First-principles data

At the r2SCAN+U level, Li4Mn3Fe3Sb2O16 (space group P1) shows a distance to the convex hull of 7 meV/atom, a crystallographic density Dx of 4.86 g cm⁻³ and a ΔEf with SOC of -1.949 eV/atom.

At the DFT (r2SCAN) level, Er3NiGaS7 (erbium nickel gallium sulfide) (space group P63, No. 173) (remark: 4f levels left out) shows a distance to the convex hull of 14 meV/atom, a crystallographic density Dx of 5.95 g cm⁻³ and a total magnetization excluding 4f moments of 0.00 μB per formula unit.

At the r2SCAN+rVV10 level, As2Rb8Se (space group Immm, No. 71) shows a distance to the convex hull of 10 meV/atom, a cohesive energy of the solid of 2.05 eV/atom and a crystallographic density Dx of 3.60 g cm⁻³.

According to DFT (r2SCAN), K3LuV2O8 (space group P-3m1) has a distance to the convex hull of 0.0 meV/atom, a cohesive energy of the solid of 5.58 eV/atom and a crystallographic density Dx of 3.89 g cm⁻³.

At the DFT (r2SCAN) level, Y2ScInS6 (yttrium scandium indium sulfide) (space group R3, No. 146) shows a distance to the convex hull of 52 meV/atom, a cohesive energy of the solid of 5.14 eV/atom and a crystallographic density Dx of 3.75 g cm⁻³.

At the DFT (r2SCAN) level, Y3ScO6 (yttrium scandium oxide) (space group Ia-3, No. 206) shows a distance to the convex hull of 29 meV/atom, a cohesive energy of the solid of 7.19 eV/atom and a crystallographic density Dx of 4.79 g cm⁻³.

According to DFT (r2SCAN), BCuF5 (space group P4/n, No. 85) has a distance to the convex hull of 13 meV/atom, a cohesive energy of the solid of 4.59 eV/atom and a crystallographic density Dx of 3.73 g cm⁻³.

According to DFT (r2SCAN), RbBi(SeO4)2 (space group R-3) has a distance to the convex hull of 16 meV/atom, a cohesive energy of the solid of 3.67 eV/atom, a crystallographic density Dx of 4.78 g cm⁻³ and a ΔEf with SOC of -1.056 eV/atom.

At the r2SCAN+U level, NiCoFeO4 (nickel cobalt iron oxide) (space group Imma, No. 74) shows a distance to the convex hull of 12 meV/atom and a crystallographic density Dx of 5.73 g cm⁻³.

According to r2SCAN+rVV10, ORa2Sb2Sr2 (space group I4/mmm, No. 139) has a distance to the convex hull of 0.0 meV/atom, a cohesive energy of the solid of 4.05 eV/atom, a crystallographic density Dx of 6.15 g cm⁻³ and a ΔEf with SOC of -1.812 eV/atom.

According to r2SCAN+U, Tl2GaCrF6 (thallium gallium chromium fluoride) (space group Pmmn, No. 59) has a distance to the convex hull of 79 meV/atom, a crystallographic density Dx of 6.25 g cm⁻³ and a ΔEf with SOC of -2.313 eV/atom.

At the DFT (r2SCAN) level, majindeite (Mg2Mo3O8) shows a distance to the convex hull of 0.0 meV/atom, a cohesive energy of the solid of 5.74 eV/atom and a crystallographic density Dx of 5.42 g cm⁻³.

According to r2SCAN+U, PbInNpCl6 (space group P-31c) has a distance to the convex hull of 62 meV/atom and a crystallographic density Dx of 4.10 g cm⁻³.

At the DFT (r2SCAN) level, F5ORuTl2 (space group I4mm, No. 107) shows a distance to the convex hull of 29 meV/atom, a cohesive energy of the solid of 3.84 eV/atom, a crystallographic density Dx of 6.58 g cm⁻³ and a ΔEf with SOC of -1.832 eV/atom.

At the r2SCAN+rVV10 level, CuOsCl6 (copper osmium chloride) (space group C2/m, No. 12) shows a distance to the convex hull of 12 meV/atom, a cohesive energy of the solid of 3.29 eV/atom, a crystallographic density Dx of 4.25 g cm⁻³ and a ΔEf with SOC of -0.719 eV/atom.

According to DFT (r2SCAN), Pb4SnF10 (lead tin fluoride) (space group R-3m, No. 166) has a distance to the convex hull of 33 meV/atom, a cohesive energy of the solid of 4.05 eV/atom, a crystallographic density Dx of 7.35 g cm⁻³ and a ΔEf with SOC of -2.391 eV/atom.